Formula, Space group, Method, Result
TiNb4Mn5, P4/mmm, r2SCAN meta-GGA, interband ε_2 at 3 eV 29; interband ε_2 at 5 eV 16
CuAgAuZn2, #63, r2SCAN meta-GGA, interband ε_2 at 3 eV 8.3; interband ε_2 at 5 eV 4.4
Ag8In, #139, r2SCAN meta-GGA, interband ε_2 at 0.5 eV 85; interband ε_2 at 0.75 eV 42; interband ε_2 at 1 eV 17; interband ε_2 at 1.25 eV 7.6; interband ε_2 at 1.5 eV 4.2; interband ε_2 at 2 eV 2.1
CrMn2Fe5, #139, r2SCAN meta-GGA, interband ε_2 at 0.5 eV 92; interband ε_2 at 0.75 eV 49; interband ε_2 at 1 eV 38; interband ε_2 at 1.25 eV 33; interband ε_2 at 1.5 eV 30; interband ε_2 at 2 eV 21
Sc5RuGa4, #123, r2SCAN meta-GGA, interband ε_2 at 3 eV 17; interband ε_2 at 5 eV 9.9
YPdGa, Pnma, r2SCAN meta-GGA, interband ε_2 at 3 eV 8.3; interband ε_2 at 5 eV 7.1
SrIrAl5, P4/mmm, r2SCAN meta-GGA, interband ε_2 at 3 eV 13; interband ε_2 at 5 eV 11
Nb8PdSi2Sb4, #121, r2SCAN meta-GGA, interband ε_2 at 3 eV 16; interband ε_2 at 5 eV 12
Pd4AlGe, #26, r2SCAN meta-GGA, interband ε_2 at 0.5 eV 72; interband ε_2 at 0.75 eV 46; interband ε_2 at 1 eV 36; interband ε_2 at 1.25 eV 33; interband ε_2 at 1.5 eV 27; interband ε_2 at 2 eV 20
CsCePdS3, #11, r2SCAN+rVV10, interband ε_2 at 0.5 eV 1.8; interband ε_2 at 0.75 eV 4.4; interband ε_2 at 1 eV 3.7; interband ε_2 at 1.25 eV 4.5; interband ε_2 at 1.5 eV 4.9; interband ε_2 at 2 eV 3.6
Pd2AuGa, #123, r2SCAN meta-GGA, interband ε_2 at 3 eV 7.9; interband ε_2 at 5 eV 5.4
YZr2Ru, #71, r2SCAN meta-GGA, interband ε_2 at 3 eV 16; interband ε_2 at 5 eV 9.7
Ti4Ru3Ga, #123, r2SCAN meta-GGA, interband ε_2 at 3 eV 26; interband ε_2 at 5 eV 13
Ca2Ni6As5, I4/mmm, r2SCAN meta-GGA, interband ε_2 at 0.5 eV 59; interband ε_2 at 0.75 eV 32; interband ε_2 at 1 eV 24; interband ε_2 at 1.25 eV 19; interband ε_2 at 1.5 eV 18; interband ε_2 at 2 eV 12
Ca5Y3S8, #166, r2SCAN meta-GGA, interband ε_2 at 0.5 eV 11; interband ε_2 at 0.75 eV 2.4; interband ε_2 at 1 eV 2.0; interband ε_2 at 1.25 eV 1.7; interband ε_2 at 1.5 eV 1.3; interband ε_2 at 2 eV 0.60
NbIr5Al4, #123, r2SCAN meta-GGA, interband ε_2 at 0.5 eV 33; interband ε_2 at 0.75 eV 16; interband ε_2 at 1 eV 10; interband ε_2 at 1.25 eV 13; interband ε_2 at 1.5 eV 17; interband ε_2 at 2 eV 19
Pt7GaGe2, #139, r2SCAN meta-GGA, interband ε_2 at 3 eV 14; interband ε_2 at 5 eV 7.4
Ti4NbIr5, P4/mmm, r2SCAN meta-GGA, interband ε_2 at 3 eV 24; interband ε_2 at 5 eV 15
Ti3PdAl2C, #227, r2SCAN meta-GGA, interband ε_2 at 0.5 eV 70; interband ε_2 at 0.75 eV 62; interband ε_2 at 1 eV 31; interband ε_2 at 1.25 eV 25; interband ε_2 at 1.5 eV 26; interband ε_2 at 2 eV 17
Ba2SrIn2Bi4, C2/m, r2SCAN+rVV10, interband ε_2 at 0.5 eV 14; interband ε_2 at 0.75 eV 9.7; interband ε_2 at 1 eV 7.4; interband ε_2 at 1.25 eV 8.8; interband ε_2 at 1.5 eV 9.4; interband ε_2 at 2 eV 13
Ta2Fe, #139, r2SCAN meta-GGA, interband ε_2 at 3 eV 22; interband ε_2 at 5 eV 12
TiW4Cr, C2/m, r2SCAN meta-GGA, interband ε_2 at 3 eV 21; interband ε_2 at 5 eV 21
Mg3Ag4, #139, r2SCAN meta-GGA, interband ε_2 at 0.5 eV 78; interband ε_2 at 0.75 eV 24; interband ε_2 at 1 eV 9.8; interband ε_2 at 1.25 eV 5.5; interband ε_2 at 1.5 eV 4.2; interband ε_2 at 2 eV 12
La4Ni3Rh, #25, r2SCAN meta-GGA, interband ε_2 at 0.5 eV 45; interband ε_2 at 0.75 eV 29; interband ε_2 at 1 eV 26; interband ε_2 at 1.25 eV 26; interband ε_2 at 1.5 eV 26; interband ε_2 at 2 eV 24
Hf4C2PS, #187, r2SCAN meta-GGA, interband ε_2 at 0.5 eV 8.9; interband ε_2 at 0.75 eV 14; interband ε_2 at 1 eV 19; interband ε_2 at 1.25 eV 22; interband ε_2 at 1.5 eV 21; interband ε_2 at 2 eV 14
RhPt4, I4/m, r2SCAN meta-GGA, interband ε_2 at 3 eV 12; interband ε_2 at 5 eV 4.4
CaLa2Cu2Zn2Si4, #71, r2SCAN meta-GGA, interband ε_2 at 0.5 eV 32; interband ε_2 at 0.75 eV 30; interband ε_2 at 1 eV 24; interband ε_2 at 1.25 eV 20; interband ε_2 at 1.5 eV 18; interband ε_2 at 2 eV 20
TaPd5As, P4/mmm, r2SCAN meta-GGA, interband ε_2 at 0.5 eV 60; interband ε_2 at 0.75 eV 37; interband ε_2 at 1 eV 25; interband ε_2 at 1.25 eV 25; interband ε_2 at 1.5 eV 26; interband ε_2 at 2 eV 33
WMo4Cr, P4/mmm, r2SCAN meta-GGA, interband ε_2 at 3 eV 25; interband ε_2 at 5 eV 20
La2ScS3, P-3m1, r2SCAN meta-GGA, interband ε_2 at 3 eV 2.3; interband ε_2 at 5 eV 5.6
Nb2RhIr5, #55, r2SCAN meta-GGA, interband ε_2 at 0.5 eV 18; interband ε_2 at 0.75 eV 25; interband ε_2 at 1 eV 37; interband ε_2 at 1.25 eV 39; interband ε_2 at 1.5 eV 27; interband ε_2 at 2 eV 46
BaYAg2, #123, r2SCAN meta-GGA, interband ε_2 at 0.5 eV 64; interband ε_2 at 0.75 eV 30; interband ε_2 at 1 eV 16; interband ε_2 at 1.25 eV 9.2; interband ε_2 at 1.5 eV 4.9; interband ε_2 at 2 eV 6.0